TiTaGaAl in Pmmm by HISS => conventional cell volume (4 atoms) 63.42 Å³
SnHf2 in P6_3/mmc, hexagonal by r2SCAN => conventional cell volume 127.9 Å³, number of atoms in the cell 6
HfK2I2Br4 in I4/mmm, tetragonal by r2SCAN+rVV10 => conventional cell volume (18 atoms) 631.4 Å³
LiSeAsS in Cm, monoclinic by PET-OMat-S (machine-learned potential) => conventional cell volume (Z = 2) 168.0 Å³
γ-Nb4N3 in I4/mmm, tetragonal by HSE06 => conventional cell volume 163.2 Å³, number of formula units Z 2
MnRb2Br4 in I4/mmm, tetragonal by LDA (remark: not the ground state) => conventional cell volume (Z = 2) 436.3 Å³
SrLaMgSbO6 in Pc by r2SCAN => conventional cell volume 253.4 Å³, number of atoms in the cell 20
CrMo in Fd-3m, cubic by PBEsol => conventional cell volume (Z = 8) 213.4 Å³, volume per atom 13.34 Å³
ordered KTe0.5Se1.5 in P2_1/c, monoclinic by PBEsol => conventional cell volume 828.8 Å³, number of atoms in the cell 24
Sn4Ge4Se7S in P1, triclinic by r2SCAN+rVV10 => conventional cell volume 402.9 Å³, number of formula units Z 1, volume per atom 25.18 Å³
Ca3PBr3 in Pm-3m, cubic by PET-OMAD-S (machine-learned potential) => conventional cell volume (Z = 1) 195.0 Å³, volume per atom 27.86 Å³
Al3B2Sb5 in R3m by PBEsol => conventional cell volume (hexagonal axes, 30 atoms) 736.6 Å³